First-principles data

[SevenNet-l3i5 (machine-learned potential)] ordered Hg₀.₅Zn₀.₅S₀.₇₅Te₀.₂₅ [R3m, rhombohedral]: unit-cell volume (hexagonal axes) = 607.6 Å³, number of atoms in the cell = 24
[DFT-PBE] In₃Na₅O₄ [C2/m, monoclinic]: unit cell volume (Z = 2) = 449.0 Å³, volume per atom = 18.71 Å³
[DFT-PBEsol] NpIrSn [P-62m]: cell volume (9 atoms) = 183.4 Å³
[DFT-r2SCAN] Sr₂CrMoO₆ [Fm3̄m, cubic]: unit cell volume (Z = 4) = 477.6 Å³
[r2SCAN+D3(BJ)] Zr2SeTe2S [Cm]: conventional cell volume (24 atoms) = 672.1 Å³, volume per atom = 28.00 Å³
[r2SCAN+rVV10] CdPbSSe [P3m1, trigonal]: unit cell volume = 370.4 Å³, number of formula units Z = 3, volume per atom = 30.87 Å³
[r2SCAN+SOC] PbSi₈C [R3m, rhombohedral]: unit cell volume (hexagonal axes, Z = 3) = 590.7 Å³
[MEAM (force field)] Fe5Co [P-3m1]: unit cell volume (6 atoms) = 69.95 Å³